DFT results

r²SCAN+SOC run on Mg₂Rh₅GaB₂ in P4/mbm (remark: The undoped crystal's own electrons and holes change the coefficient by 10 μV/K or more up to 10²¹ per cm³ at 300 K, up to 10²¹ at 600 K and up to 10²¹ at 900 K, and the second set's often at heavier doping and lower temperature too. Those values hang on the overlap, and on giving electrons and holes the same relaxation time. r2SCAN can close a real gap) finished: undoped Seebeck coefficient at 300 K in the density-of-states scattering model = 10 μV K⁻¹, undoped Seebeck coefficient at 600 K in the density-of-states scattering model = 14 μV K⁻¹, undoped Seebeck coefficient at 900 K in the density-of-states scattering model = 17 μV K⁻¹
HSE06+SOC run on Cu2InGaTe4 in I-42m finished: undoped Seebeck coefficient at 300 K in the density-of-states scattering model = -688 μV K⁻¹, undoped Seebeck coefficient at 600 K in the density-of-states scattering model = -432 μV K⁻¹, undoped Seebeck coefficient at 900 K in the density-of-states scattering model = -316 μV K⁻¹
HSE06+SOC run on Ba₂CaIn₂As₄ in C2/m finished: undoped Seebeck coefficient at 600 K in the density-of-states scattering model = -602 μV K⁻¹, undoped Seebeck coefficient at 900 K in the density-of-states scattering model = -395 μV K⁻¹
r²SCAN+SOC run on LuTe₃ in Cmcm (remark: The undoped crystal's own electrons and holes change the coefficient by 10 μV/K or more up to 10²⁰ per cm³ at 300 K, up to 10²¹ at 600 K and up to 10²¹ at 900 K, and the second set's often at heavier doping and lower temperature too. Those values, of which some even have their sign reversed, hang on the overlap, and on giving electrons and holes the same relaxation time. r2SCAN can close a real gap) finished: undoped Seebeck coefficient at 300 K in the density-of-states scattering model = -19 μV K⁻¹, undoped Seebeck coefficient at 600 K in the density-of-states scattering model = -32 μV K⁻¹, undoped Seebeck coefficient at 900 K in the density-of-states scattering model = -39 μV K⁻¹
r²SCAN+SOC run on NiHg₄ in Im3̄m (remark: The undoped crystal's own electrons and holes change the coefficient by 10 μV/K or more up to 10²¹ per cm³ at 300 K, up to 10²¹ at 600 K and up to 10²¹ at 900 K, and the second set's often at heavier doping and lower temperature too. Those values hang on the overlap, and on giving electrons and holes the same relaxation time) finished: undoped Seebeck coefficient at 300 K in the density-of-states scattering model = -11 μV K⁻¹, undoped Seebeck coefficient at 600 K in the density-of-states scattering model = -24 μV K⁻¹, undoped Seebeck coefficient at 900 K in the density-of-states scattering model = -36 μV K⁻¹
HSE06+SOC run on Mg₂Mo₃O₈ in P6₃mc finished: undoped Seebeck coefficient at 900 K in the density-of-states scattering model = -582 μV K⁻¹
r²SCAN+SOC run on AgHgAsS3 in Cc finished: undoped Seebeck coefficient at 900 K in the density-of-states scattering model = -840 μV K⁻¹
HSE06+SOC run on Ag₂SiP₂ in I4̄2d finished: undoped Seebeck coefficient at 600 K in the density-of-states scattering model = -140 μV K⁻¹, undoped Seebeck coefficient at 900 K in the density-of-states scattering model = -166 μV K⁻¹
r²SCAN+SOC run on Sb₄Te₃Se₃ in Cm (remark: The undoped crystal's own electrons and holes change the coefficient by 10 μV/K or more up to 10¹⁸ per cm³ at 300 K, up to 10¹⁹ at 600 K and up to 10²⁰ at 900 K, and the second set's often at heavier doping and lower temperature too. Those values hang on the gap, and on giving electrons and holes the same relaxation time. r2SCAN usually makes a gap too narrow. HSE06 gives these bands a gap of 0.06 eV) finished: undoped Seebeck coefficient at 300 K in the density-of-states scattering model = 20 μV K⁻¹, undoped Seebeck coefficient at 600 K in the density-of-states scattering model = 2 μV K⁻¹, undoped Seebeck coefficient at 900 K in the density-of-states scattering model = -8 μV K⁻¹
HSE06+SOC run on CaAu₂SnSe₄ in I222 finished: undoped Seebeck coefficient at 900 K in the density-of-states scattering model = -314 μV K⁻¹
r²SCAN+SOC run on K3SbSe4 in R3c finished: undoped Seebeck coefficient at 900 K in the density-of-states scattering model = -782 μV K⁻¹
r²SCAN+SOC run on pyrite-type NiP₂ (remark: The undoped crystal's own electrons and holes change the coefficient by 10 μV/K or more up to 10²⁰ per cm³ at 300 K, up to 10²⁰ at 600 K and up to 10²¹ at 900 K, and the second set's often at heavier doping and lower temperature too. Those values hang on the overlap, and on giving electrons and holes the same relaxation time. r2SCAN can close a real gap. HSE06 gives these bands no gap) finished: undoped Seebeck coefficient at 300 K in the density-of-states scattering model = 99 μV K⁻¹, undoped Seebeck coefficient at 600 K in the density-of-states scattering model = 83 μV K⁻¹, undoped Seebeck coefficient at 900 K in the density-of-states scattering model = 69 μV K⁻¹
r²SCAN+SOC run on Na₂W₄O₁₃ in C2/m finished: undoped Seebeck coefficient at 900 K in the density-of-states scattering model = -899 μV K⁻¹
r²SCAN+SOC run on Ca6Sn2NF in Fm-3m (remark: The undoped crystal's own electrons and holes change the coefficient by 10 μV/K or more up to 10¹⁸ per cm³ at 600 K and up to 10¹⁹ at 900 K, and the second set's often at heavier doping and lower temperature too. Those values hang on the gap, and on giving electrons and holes the same relaxation time. r2SCAN usually makes a gap too narrow. HSE06 gives these bands a gap of 0.51 eV) finished: undoped Seebeck coefficient at 300 K in the density-of-states scattering model = 63 μV K⁻¹, undoped Seebeck coefficient at 600 K in the density-of-states scattering model = 34 μV K⁻¹, undoped Seebeck coefficient at 900 K in the density-of-states scattering model = 19 μV K⁻¹
r²SCAN+SOC run on AgCuIn₂Se₄ in I4̄2m (remark: The undoped crystal's own electrons and holes change the coefficient by 10 μV/K or more up to 10¹⁹ per cm³ at 300 K, up to 10²⁰ at 600 K and up to 10²⁰ at 900 K, and the second set's often at heavier doping and lower temperature too. Those values, of which some even have their sign reversed, hang on the gap, and on giving electrons and holes the same relaxation time. r2SCAN usually makes a gap too narrow. HSE06 gives these bands a gap of 0.59 eV) finished: undoped Seebeck coefficient at 300 K in the density-of-states scattering model = -51 μV K⁻¹, undoped Seebeck coefficient at 600 K in the density-of-states scattering model = -35 μV K⁻¹, undoped Seebeck coefficient at 900 K in the density-of-states scattering model = -31 μV K⁻¹
HSE06+SOC run on MgHgTe₂ in Pmn2₁ finished: undoped Seebeck coefficient at 600 K in the density-of-states scattering model = -952 μV K⁻¹, undoped Seebeck coefficient at 900 K in the density-of-states scattering model = -635 μV K⁻¹
HSE06+SOC run on orthorhombic PdS2 in Pbca finished: undoped Seebeck coefficient at 600 K in the density-of-states scattering model = 332 μV K⁻¹, undoped Seebeck coefficient at 900 K in the density-of-states scattering model = 291 μV K⁻¹
r²SCAN+SOC run on ScAl₂CON in R3̄m (remark: The undoped crystal's own electrons and holes change the coefficient by 10 μV/K or more up to 10¹⁹ per cm³ at 600 K and up to 10²⁰ at 900 K, and the second set's often at heavier doping and lower temperature too. Those values hang on the gap, and on giving electrons and holes the same relaxation time. r2SCAN usually makes a gap too narrow. HSE06 gives these bands a gap of 1.08 eV) finished: undoped Seebeck coefficient at 300 K in the density-of-states scattering model = 682 μV K⁻¹, undoped Seebeck coefficient at 600 K in the density-of-states scattering model = 413 μV K⁻¹, undoped Seebeck coefficient at 900 K in the density-of-states scattering model = 302 μV K⁻¹
HSE06+SOC run on BaNiC₂ in Amm2 finished: undoped Seebeck coefficient at 600 K in the density-of-states scattering model = 520 μV K⁻¹, undoped Seebeck coefficient at 900 K in the density-of-states scattering model = 314 μV K⁻¹
r²SCAN+SOC run on Co₂PdNb₄Se₁₂ in C2/m (remark: The undoped crystal's own electrons and holes change the coefficient by 10 μV/K or more up to 10²⁰ per cm³ at 300 K, up to 10²¹ at 600 K and up to 10²¹ at 900 K, and the second set's often at heavier doping and lower temperature too. Those values, of which some even have their sign reversed, hang on the overlap, and on giving electrons and holes the same relaxation time. r2SCAN can close a real gap) finished: undoped Seebeck coefficient at 900 K in the density-of-states scattering model = -70 μV K⁻¹
r²SCAN+SOC run on rock-salt ScN in Fm-3m (remark: The undoped crystal's own electrons and holes change the coefficient by 10 μV/K or more up to 10¹⁹ per cm³ at 600 K and up to 10²⁰ at 900 K, and the second set's often at heavier doping and lower temperature too. Those values, of which some even have their sign reversed, hang on the gap, and on giving electrons and holes the same relaxation time. r2SCAN usually makes a gap too narrow. HSE06 gives these bands a gap of 0.91 eV) finished: undoped Seebeck coefficient at 300 K in the density-of-states scattering model = -277 μV K⁻¹, undoped Seebeck coefficient at 600 K in the density-of-states scattering model = -172 μV K⁻¹, undoped Seebeck coefficient at 900 K in the density-of-states scattering model = -133 μV K⁻¹
r²SCAN+SOC run on cubic CsPbCl3 in Pm-3m finished: undoped Seebeck coefficient at 600 K in the density-of-states scattering model = 162 μV K⁻¹, undoped Seebeck coefficient at 900 K in the density-of-states scattering model = 118 μV K⁻¹
r²SCAN+SOC run on 3R-MoSeS in R3m (remark: The undoped crystal's own electrons and holes change the coefficient by 10 μV/K or more up to 10¹⁸ per cm³ at 900 K, and the second set's often at heavier doping and lower temperature too. Those values hang on the gap, and on giving electrons and holes the same relaxation time. r2SCAN usually makes a gap too narrow. HSE06 gives these bands a gap of 1.34 eV) finished: undoped Seebeck coefficient at 600 K in the density-of-states scattering model = 590 μV K⁻¹, undoped Seebeck coefficient at 900 K in the density-of-states scattering model = 445 μV K⁻¹
HSE06+SOC run on GeRuSe in Pmn21 finished: undoped Seebeck coefficient at 600 K in the density-of-states scattering model = -511 μV K⁻¹, undoped Seebeck coefficient at 900 K in the density-of-states scattering model = -452 μV K⁻¹